{"compound": "Ga4 In1 Mg1 S8", "space_group": "F-43m", "method": "CHGNet 0.3.0 (machine-learned potential)", "unit-cell volume (Z = 4) [Å³]": 1157}